Hf6TaN7 (#148) by DFT-r2SCAN => magnetic moment 0.00 μB/formula unit
VCrGe2 (#11) by DFT-r2SCAN => magnetic moment 0.00 μB/formula unit
Nb3MoSe8 (#194) by r²SCAN+rVV10 (remark: the magnetic order is undecided) => total spin moment 0.00 μB/formula unit
MnCoSi4 (#123) by DFT-HSE06 (remark: other calculations of this phase find no net moment) => magnetic moment 1.57 μB per formula unit
NaScCl4 (#60) by DFT-HSE06 => net magnetic moment 0.00 μB/formula unit
SrFeOTe (Cmcm) by HSEsol (remark: another spin order may be lower) => net magnetic moment 4.00 μB per formula unit
Nb6AuPb (#200) by DFT-r2SCAN => net magnetic moment 0.00 μB/formula unit
pseudocubic cadmium indium selenide by r²SCAN+rVV10 => magnetic moment 0.00 μB/formula unit
Lu2Rh3Cd (P-3m1) by DFT-r2SCAN => magnetic moment 0.00 μB/formula unit
Li3Ag14IBr18 (#8) by r²SCAN+D4 => net moment per formula unit 0.00 μB
Cs2P3 (#69) by DFT-r2SCAN => magnetic moment 0.00 μB per formula unit
Ti3Co3SiGe2 (P-6) by r²SCAN+rVV10 (remark: another spin order may be lower) => total magnetic moment 1.64 μB/formula unit
Fe2PdPtTe8 (#12) by v2-sregTM (remark: another spin order may be lower) => total spin moment 1.98 μB per formula unit
AgSbTe2 (P4/mmm) by r²SCAN+rVV10 => net moment 0.00 μB/formula unit
TiCrN2 (#156) by RPBE (remark: another spin order may be lower) => net moment per formula unit 2.27 μB
Cu3Ti4O12 (Im-3) by DFT-r2SCAN => magnetic moment 1.00 μB per formula unit